- WO3 in P21/c, (010) surface, ending in W over O: r²SCAN outward shift δz of outer W atoms with respect to mid-slab -0.88 Å
- SrMgH$_4$(010) surface in Cmc2$_1$, thickness t = 6.6 Å: HSE calculated E$_{gap}$ 4.05 eV